Computed values

## HfMnSb [#194]
r²SCAN results
cell volume: 113.8 Å³
number of formula units Z: 2

## AlYAg$_2$ [#225]
r²SCAN results
unit cell volume (Z = 4): 314.1 Å³

## Mg$_2$Fe$_2$Se$_5$ [#12]
r2SCAN+rVV10 results
unit cell volume: 415.6 Å³
number of formula units Z: 2
volume per atom: 23.09 Å³

## gallium orthoniobate [#113]
r²SCAN results
volume of the unit cell (Z = 2): 130.2 Å³
volume per atom: 10.85 Å³

## Be3Si6H8F6 [C2]
r²SCAN results
volume of the unit cell: 728.2 Å³
number of atoms in the cell: 46

## K$_2$PbBe$_2$F$_8$ [#166]
r2SCAN+rVV10 results
unit cell volume (hexagonal axes): 505.8 Å³
number of formula units Z: 3

## L10 NiFe
BLYP results
cell volume (2 atoms): 23.54 Å³

## Ba$_3$SrAg$_4$As$_2$Sb$_2$ [#8]
r²SCAN results
unit cell volume (24 atoms): 698.7 Å³
volume per atom: 29.11 Å³

## potassium tetraselenoantimonate [#161]
r²SCAN results
cell volume (hexagonal axes): 1570 Å³
number of atoms in the cell: 48

## CsBaHgBi [#216]
TM results
unit-cell volume: 636.1 Å³
number of formula units Z: 4

## Ge$_2$SbGaTe$_5$ [#156]
rev-vdW-DF2 results
unit cell volume (9 atoms): 255.5 Å³

## mercury(II) sulfide [#186]
PET-MAD-S 1.6 (machine-learned potential) results
conventional cell volume: 209.2 Å³
number of formula units Z: 4
volume per atom: 26.15 Å³